Pd7Se2 [P2_1/c] was studied in r2SCAN, where its volume of the conventional unit cell (Z = 2) equals 284.8 Å³. Within r2SCAN, Nb4CoIr3 [I4/mmm] is found to have a volume of the conventional unit cell (Z = 2) of 247.0 Å³. LiMnVF6 [P321] was studied in r²SCAN+U, where its volume of the conventional unit cell (27 atoms) equals 305.1 Å³ and its volume per atom equals 11.30 Å³. Within SevenNet-0 (machine-learned potential), MnFeCo2Pd4 [Pmm2] is found to have a volume of the conventional unit cell of 111.9 Å³ and a number of atoms in the cell of 8. Co2Se3S12 [R3] was studied in PBE, where its volume of the conventional unit cell (hexagonal axes, Z = 3) equals 1333 Å³. Sc2Te3 [R-3] was studied in PBEsol, where its volume of the conventional unit cell (hexagonal axes, Z = 6) equals 862.6 Å³ and its volume per atom equals 28.75 Å³. TiMnAlGa [I4/mmm] was studied in PBEsol, where its volume of the conventional unit cell equals 224.5 Å³ and its number of formula units Z equals 4. Within r²SCAN+rVV10, K2MnSnTe4 [I-42m] is found to have a volume of the conventional unit cell of 531.4 Å³, a number of atoms in the cell of 16 and a volume per atom of 33.21 Å³.